Computed values

With r2SCAN meta-GGA, we obtain for Ca5Pt2 in R-3m a unit cell volume (hexagonal axes) of 715.7 Å³ and a number of atoms in the cell of 21.

With DFT-LDA, we obtain for HfScAs in #25 a unit cell volume of 109.4 Å³ and a number of formula units Z of 2.

With r2SCAN meta-GGA, we obtain for Y3(BO3)S3 in P-1 a unit cell volume of 327.8 Å³ and a number of atoms in the cell of 20.

With r2SCAN+rVV10, we obtain for SbPTe3 in #160 a conventional cell volume (hexagonal axes, 15 atoms) of 439.6 Å³ and a volume per atom of 29.31 Å³.

With r2SCAN+SOC, we obtain for TiTa2W3 in #10 a unit cell volume (6 atoms) of 99.34 Å³.

Calculations on NpCoGa5 in P4/mmm with r2SCAN meta-GGA yield a volume of the unit cell (Z = 1) of 120.0 Å³.

With r2SCAN+rVV10, we obtain for platinum monosulfide (PtS) in #131 a unit-cell volume of 73.80 Å³ and a number of formula units Z of 2.

Calculations on Li4Pt4BeB in P4/m with r2SCAN meta-GGA yield a unit cell volume (Z = 1) of 137.3 Å³.

Calculations on WAlS4 in #65 with r2SCAN+SOC yield a conventional cell volume (12 atoms) of 228.5 Å³ and a volume per atom of 19.04 Å³.

With r2SCAN+rVV10, we obtain for Cd2TeSe in #156 a cell volume V of 125.8 Å³ and a number of formula units Z of 1.

Calculations on body-centered tetragonal zinc(II) oxide with PBE+D3(BJ) yield a unit cell volume of 100.8 Å³ and a number of formula units Z of 4.

Calculations on ScIn2AlO6 in #187 with GGA-PBE yield a unit-cell volume (Z = 1) of 122.3 Å³ and a volume per atom of 12.23 Å³.

Calculations on Cs2KAs in #11 with r2SCAN+rVV10 yield a unit cell volume (Z = 2) of 303.2 Å³ and a volume per atom of 37.90 Å³.

With PET-MAD-S 1.6 (machine-learned potential), we obtain for Ga4Sn2TeS in #82 a volume of the conventional unit cell (16 atoms) of 442.2 Å³.

Calculations on Ca3Ag2Cu in #65 with BEEF-vdW yield a unit cell volume of 308.7 Å³ and a number of atoms in the cell of 12.

With GGA-PBEsol, we obtain for MnFeNiGa in #216 a unit cell volume (Z = 4) of 181.9 Å³.